EuSbO$_4$ [P2$_1$/c] by r²SCAN+rVV10 (remark: the magnetic order is undecided) => total magnetic moment per formula unit 6.0 μB
CaGe(BO$_3$)$_2$ [R-3] by HSE => total magnetic moment per formula unit 0.00 μB
MgMnBi$_2$S$_4$Br$_2$ [C2/m] by GGA-PBEsol (remark: not the ground state) => total magnetic moment per formula unit 5.0 μB
BeNi$_2$F$_9$ [P1] by r²SCAN+U (remark: the magnetic order is undecided) => total magnetic moment per formula unit 1.00 μB